{"formula": "Na₂Cu₂ZrTe₄", "sg": "No. 12", "xc": "DFT (r2SCAN)", "volume of the conventional unit cell [Å³]": 465.1, "number of atoms in the cell": 18}
{"formula": "La₃Nd₂Ge₃", "sg": "No. 193", "xc": "DFT (r2SCAN)", "cell volume [Å³]": 476.6, "number of atoms in the cell": 16, "volume per atom [Å³]": 29.79}
{"formula": "Rh2CuAl3", "sg": "P2/m", "xc": "PET-OMat-S (machine-learned potential)", "unit cell volume [Å³]": 81.16, "number of atoms in the cell": 6}
{"formula": "PdBi₂", "sg": "No. 205", "xc": "SCAN+rVV10", "unit cell volume (12 atoms) [Å³]": 301.7}
{"formula": "BeHg₂Zn₂Te₅", "sg": "No. 160", "xc": "PET-OMAD-S (machine-learned potential)", "cell volume (hexagonal axes) [Å³]": 880.8, "number of atoms in the cell": 30}
{"formula": "Sn2O3", "sg": "R-3", "xc": "rVV10", "unit-cell volume (hexagonal axes, Z = 6) [Å³]": 518.8}
{"formula": "Ac2GaN3", "sg": "Cmc21", "xc": "r²SCAN+rVV10", "volume of the unit cell [Å³]": 423.6, "number of formula units Z": 4}
{"formula": "trigonal tellurium", "xc": "PBE+D3", "unit-cell volume (3 atoms) [Å³]": 98.80, "volume per atom [Å³]": 32.93}
{"formula": "rutile-type zirconium oxide", "xc": "hybrid DFT (HSE06)", "unit-cell volume [Å³]": 76.50, "number of formula units Z": 2}
{"formula": "Zr₂NSe", "sg": "No. 166", "xc": "DFT (LDA)", "volume of the conventional unit cell (hexagonal axes) [Å³]": 186.6, "number of atoms in the cell": 12}
{"formula": "Zn₅HgSe₃Te₃", "sg": "No. 156", "xc": "hybrid DFT (HSE06)", "volume of the conventional unit cell [Å³]": 324.6, "number of atoms in the cell": 12, "volume per atom [Å³]": 27.05}
{"formula": "CaThSb₂", "sg": "No. 166", "xc": "DFT (r2SCAN)", "unit cell volume (hexagonal axes, 12 atoms) [Å³]": 397.2, "volume per atom [Å³]": 33.10}
{"formula": "BaCo8RuSi4", "sg": "I4/mcm", "xc": "DFT (r2SCAN)", "cell volume V (56 atoms) [Å³]": 733.6, "volume per atom [Å³]": 13.10}
{"formula": "CaBe₂P₂", "sg": "No. 164", "xc": "DFT-PBE", "cell volume V (5 atoms) [Å³]": 80.10}
{"formula": "Ti₂ZnN MAX phase", "xc": "DFT (r2SCAN)", "unit cell volume [Å³]": 104.0, "number of atoms in the cell": 8, "volume per atom [Å³]": 13.00}
{"formula": "alpha-Bi₂SeO₅", "xc": "SevenNet-l3i5+D3(BJ) (machine-learned potential)", "unit cell volume [Å³]": 1021, "number of atoms in the cell": 64}
{"formula": "Ni4VO4(PO4)F2", "sg": "P21/c", "xc": "DFT (r2SCAN)", "unit-cell volume (Z = 4) [Å³]": 704.6}
{"formula": "Sc₄C₃", "sg": "No. 220", "xc": "SevenNet-l3i5 (machine-learned potential)", "volume of the conventional unit cell (Z = 4) [Å³]": 377.5, "volume per atom [Å³]": 13.48}
{"formula": "SrAuZn₂Ga", "sg": "No. 44", "xc": "HSE12+SOC", "conventional cell volume [Å³]": 212.3, "number of atoms in the cell": 10, "volume per atom [Å³]": 21.23}
{"formula": "AgHF₂ (silver hydrogen fluoride)", "sg": "No. 194", "xc": "hybrid DFT (HSE06)", "cell volume (Z = 2) [Å³]": 117.6}
{"formula": "TaRe", "sg": "No. 227", "xc": "DFT-PBE", "unit-cell volume [Å³]": 261.3, "number of formula units Z": 8}
{"formula": "Nb₃V₃CoRh", "sg": "No. 146", "xc": "MS0", "unit cell volume (hexagonal axes) [Å³]": 352.4, "number of atoms in the cell": 24, "volume per atom [Å³]": 14.68}
{"formula": "SrCa₂Se₃", "sg": "No. 164", "xc": "DFT-PBEsol", "volume of the unit cell (Z = 1) [Å³]": 161.0}
{"formula": "Li₂PbSnCl₈", "sg": "No. 2", "xc": "r²SCAN+rVV10", "cell volume V (Z = 1) [Å³]": 302.2}